First-principles data

Cu3Te2 in P21/m by r²SCAN → unit-cell volume 198.5 Å³, number of formula units Z 2, volume per atom 19.85 Å³
Li2ZnVO4 in P-6m2 by PET-OMat-S (machine-learned potential) → volume of the conventional unit cell (8 atoms) 85.50 Å³
rhombohedral ScAlN2 in R-3m, #166 by MACE-MPA-0 (machine-learned potential) → unit-cell volume (hexagonal axes) 240.7 Å³, number of formula units Z 6, volume per atom 10.03 Å³
monoclinic MnOF2·2H2O in C2/m, #12 by r2SCAN+rVV10 → volume of the unit cell 162.0 Å³, number of formula units Z 2, volume per atom 8.100 Å³
orthorhombic InNbO4 in Cmmm, #65 by LDA → cell volume V (12 atoms) 145.8 Å³, volume per atom 12.15 Å³
hexagonal CrNb3S6 in P6322, #182 by PET-OMat-S (machine-learned potential) → conventional cell volume (Z = 2) 348.4 Å³, volume per atom 17.42 Å³
Ca2CdSb2 in Pnma by r2SCAN+rVV10 → unit cell volume 585.6 Å³, number of atoms in the cell 20
cubic LiScIrGe in F-43m, #216 by GGA-PBEsol → volume of the conventional unit cell (Z = 4) 236.5 Å³
orthorhombic Mg2Ag5Sn in Pbam, #55 by MS2 → volume of the conventional unit cell 288.8 Å³, number of atoms in the cell 16, volume per atom 18.05 Å³
tetragonal Hf4Si3AsTe4 in P-42m, #111 by GGA-PBEsol → volume of the unit cell 260.9 Å³, number of formula units Z 1
Fe3Cd in Pm-3n by optPBE-vdW → unit-cell volume 112.2 Å³, number of atoms in the cell 8
monoclinic Sr2CrTiO6 in C2/m, #12 by r2SCAN+U → cell volume (Z = 2) 230.8 Å³
Na3As-type K3As in P63/mmc by GGA-PBEsol → unit cell volume 292.4 Å³, number of formula units Z 2
rhombohedral Rh2RuAl4 in R3m, #160 by MACE-MPA-0 (machine-learned potential) → unit cell volume (hexagonal axes) 309.2 Å³, number of formula units Z 3
PdAuAgIn2 in P3m1 by GGA-PBEsol → volume of the conventional unit cell (5 atoms) 98.69 Å³
MoReS4 in Pmma by PBE+D3(BJ) → volume of the conventional unit cell (Z = 2) 204.2 Å³, volume per atom 17.02 Å³
4H-SiC by RPBE → volume of the conventional unit cell 85.51 Å³, number of formula units Z 4
monoclinic KTlPu2Br8 in P2/m, #10 by r2SCAN+U → volume of the unit cell 471.5 Å³, number of atoms in the cell 12, volume per atom 39.29 Å³
orthorhombic YGaH in Cmcm, #63 by r²SCAN → conventional cell volume (Z = 4) 190.1 Å³, volume per atom 15.84 Å³
trigonal Cd2SnGe2Te3Se2 in P3m1, #156 by r²SCAN → unit-cell volume (Z = 1) 296.7 Å³
monoclinic Zr6C5 in C2/m, #12 by GGA-PBEsol → unit cell volume 305.7 Å³, number of atoms in the cell 22
Sr2PtCu3 in P6/mmm by r²SCAN → volume of the unit cell (Z = 2) 265.7 Å³
monoclinic NaInSi2O6 in C2/c, #15 by GGA-PBE → volume of the conventional unit cell (40 atoms) 484.4 Å³
orthorhombic SrNiGe2 in Cmcm, #63 by r²SCAN → volume of the conventional unit cell 315.7 Å³, number of atoms in the cell 16, volume per atom 19.73 Å³